Cd1 Cs2 Ge1 O1 S3 [#1] by PBEsol -> cell volume (8 atoms) 219.1 Å³
BaLaBi2S6 (barium lanthanum bismuth sulfide) [#14] by r2SCAN+rVV10 -> cell volume (40 atoms) 1023 Å³
ThIr3Si2 (thorium iridium silicide) [#191] by r2SCAN -> cell volume 99.72 Å³, number of atoms in the cell 6
Ag3AsSe4 [P-43m] by PBEsol -> cell volume 202.5 Å³, number of formula units Z 1
RuPdAs (ruthenium palladium arsenide) [#216] by PET-OMAD-S (machine-learned potential) -> cell volume 187.2 Å³, number of formula units Z 4
yttrium dialuminide (YAl2) [#194] by vdW-DF-cx -> cell volume (12 atoms) 240.1 Å³, volume per atom 20.01 Å³
Sc2MnS (scandium manganese sulfide) [#63] by PET-OMat-S (machine-learned potential) (remark: doubtful: it relaxed to a cell whose proportions differ from the given one's by over 8%) -> cell volume (Z = 4) 286.4 Å³
ordered Ga0.4Sc0.6N [#12] by mBEEF -> cell volume 214.8 Å³, number of atoms in the cell 20
Ta5B6 [Cmmm] by SevenNet-0 (machine-learned potential) -> cell volume (22 atoms) 237.7 Å³, volume per atom 10.81 Å³
CoNi3Si4 (cobalt nickel silicide) [#146] by r2SCAN -> cell volume (hexagonal axes) 261.7 Å³, number of formula units Z 3
As1 Ca2 Sb2 [#71] by PBEsol -> cell volume (Z = 2) 262.8 Å³, volume per atom 26.28 Å³
Zn5S3Se2 [R3m] by PBE -> cell volume (hexagonal axes, 30 atoms) 645.6 Å³
distorted inverse spinel lithium copper vanadate by revPBE (remark: it relaxed far from the starting structure) -> cell volume (28 atoms) 357.8 Å³
cubic perovskite lead metastannate by LDA -> cell volume (Z = 1) 67.15 Å³
Rb4AgCl5 (rubidium silver chloride) [#71] by PW91 -> cell volume 653.6 Å³, number of atoms in the cell 20
intermetallic TaW6Al [#166] by optB88-vdW -> cell volume (hexagonal axes, 24 atoms) 388.9 Å³
Ge1 H2 N2 [#43] by r2SCAN -> cell volume 404.0 Å³, number of atoms in the cell 40
intermetallic V4W4Sn [#44] by MACE-MPA-0 (machine-learned potential) -> cell volume 278.8 Å³, number of atoms in the cell 18
Bi3S3O2 [I4/mmm] by HSE06+D3 -> cell volume 653.0 Å³, number of formula units Z 4
TiSn4C5 (titanium tin carbide) [#156] by r2SCAN+rVV10 -> cell volume 154.5 Å³, number of atoms in the cell 10
Mg3ZnO4 [Cm] by r2SCAN -> cell volume (16 atoms) 188.8 Å³
L11 PdPt [R-3m] by LDA -> cell volume (hexagonal axes, Z = 3) 86.93 Å³
HgZnSeS [Cc] by PBEsol -> cell volume 377.5 Å³, number of atoms in the cell 16, volume per atom 23.59 Å³
ZrTiSi2 (zirconium titanium silicide) [#65] by MACE-MPA-0 (machine-learned potential) -> cell volume 131.0 Å³, number of formula units Z 2